Simulation summary

Formula & Space group & Theory & Result \\
\hline
Mg2 S3 Zn1 & No. 9 & GGA-PBEsol & volume of the conventional unit cell (Z = 4) 513.8 Å³ \\
half-Heusler MgNiBi & - & GGA-PBEsol & volume of the conventional unit cell (Z = 4) 236.0 Å³ \\
As1 Bi1 Ir2 S2 & No. 4 & HSE & volume of the conventional unit cell (Z = 2) 213.6 Å³ \\
ordered AlP₀.₈₇₅As₀.₁₂₅ & No. 146 & GFN1-xTB (tight binding) & volume of the conventional unit cell (hexagonal axes, 48 atoms) 949.7 Å³; volume per atom 19.79 Å³ \\
CsLuS2 & R-3m & PET-OMat-S (machine-learned potential) & volume of the conventional unit cell (hexagonal axes, 12 atoms) 337.7 Å³ \\
Ge1 Te2 & No. 140 & AM05 & volume of the conventional unit cell 331.6 Å³; number of formula units Z 4 \\
Ag1 Cl4 Cu3 & No. 121 & MACE-MPA-0+D3(BJ) (machine-learned potential) & volume of the conventional unit cell 330.0 Å³; number of formula units Z 2 \\
Cu3 Ge4 Ni9 P2 & No. 189 & r²SCAN & volume of the conventional unit cell 208.4 Å³; number of atoms in the cell 18; volume per atom 11.58 Å³ \\
Cd3 Pb1 S1 Se3 & No. 25 & GGA-PBEsol & volume of the conventional unit cell 236.1 Å³; number of formula units Z 1 \\
Al1 As3 Ga4 P2 & No. 160 & GGA-PBEsol & volume of the conventional unit cell (hexagonal axes) 649.9 Å³; number of formula units Z 3 \\
Cu1 Pd1 Rh1 Zr1 & No. 47 & r2SCAN+SOC & volume of the conventional unit cell 60.22 Å³; number of formula units Z 1; volume per atom 15.06 Å³ \\
W4Nb5 & P-3m1 & GGA-PBEsol & volume of the conventional unit cell (Z = 1) 149.1 Å³ \\
In2 Sr2 Zn1 & No. 38 & r²SCAN & volume of the conventional unit cell (Z = 2) 299.5 Å³; volume per atom 29.95 Å³ \\
Ca4 O1 S3 & No. 31 & GGA-PBEsol & volume of the conventional unit cell (Z = 2) 391.3 Å³ \\
Ba2 O5 Ta1 & No. 62 & r²SCAN & volume of the conventional unit cell (Z = 8) 997.1 Å³ \\
Hf1 Pb1 & No. 63 & r2SCAN+SOC & volume of the conventional unit cell (8 atoms) 193.8 Å³ \\